r2SCAN predicts that K2HgF5 (C2/c) has a Hg–F nearest-neighbor distance of 2.07 Å and a K–F nearest-neighbor distance of 2.61 Å.
r2SCAN gives K3Ac(PO4)2 (P2_1/m) a P–O nearest-neighbor distance of 1.52 Å, an Ac–O nearest-neighbor distance of 2.48 Å and a K–O nearest-neighbor distance of 2.68 Å.
r2SCAN predicts that Ag7SeF5 (Cmcm) has an Ag–F nearest-neighbor distance of 2.30 Å and an Ag–Se nearest-neighbor distance of 2.70 Å.
r2SCAN+rVV10 gives K2PtP2 (Cmcm) a distance between nearest phosphorus atoms of 2.18 Å, a Pt–P nearest-neighbor distance of 2.40 Å and a K–P nearest-neighbor distance of 3.22 Å.